Computed values

With RPBE, we obtain for sillenite-type Bi12TiO20 a unit cell volume of 1168 Å³ and a number of formula units Z of 2.
With PBEsol, we obtain for MgHgSi2As4 in Fmm2 a unit cell volume of 755.5 Å³ and a number of atoms in the cell of 32.
Calculations on LaSbAl2O6 in I-42m with PBEsol yield a unit cell volume of 211.6 Å³ and a number of formula units Z of 2.
With PBEsol, we obtain for Ti3SnC in Pm-3m a unit cell volume of 73.85 Å³, a number of formula units Z of 1 and a volume per atom of 14.77 Å³.
With PET-MAD-S 1.6 (machine-learned potential), we obtain for Cs2Rb2HgSb2 in R-3m a unit cell volume (hexagonal axes) of 1104 Å³ and a number of formula units Z of 3.
With r2SCAN+rVV10, we obtain for MgIn2S4 in Imma a unit cell volume (28 atoms) of 616.6 Å³ and a volume per atom of 22.02 Å³.
Calculations on LiAsSe2 in Cc with PBE+D3 yield a unit cell volume (16 atoms) of 342.2 Å³.
With r2SCAN, we obtain for Co4Ru2NiPdCu6 in Amm2 a unit cell volume (28 atoms) of 334.2 Å³.
With r2SCAN+U, we obtain for Fr2CuCr4O14·2H2O in P-1 a unit cell volume (27 atoms) of 408.0 Å³.
Calculations on NaKSe in R-3m with PBEsol yield a unit cell volume (hexagonal axes, Z = 6) of 604.7 Å³.
Calculations on Ti3RuRh2 in P4/mmm with r2SCAN yield a unit cell volume (6 atoms) of 87.94 Å³.
Calculations on PdAsBr in P2_12_12_1 with PET-MAD-S 1.6 (machine-learned potential) yield a unit cell volume (Z = 4) of 267.4 Å³ and a volume per atom of 22.29 Å³.
Calculations on zinc-blende GaP with PBE+D3(BJ) yield a unit cell volume of 165.2 Å³, a number of atoms in the cell of 8 and a volume per atom of 20.65 Å³.
With PBEsol, we obtain for IrRh3 in Pm-3m a unit cell volume (4 atoms) of 54.52 Å³.
With r2SCAN, we obtain for Ba6Pt5O15 in R32 a unit cell volume (hexagonal axes, Z = 3) of 1224 Å³.
Calculations on double perovskite LiLa2RuO6 with PBE yield a unit cell volume (Z = 2) of 252.8 Å³ and a volume per atom of 12.64 Å³.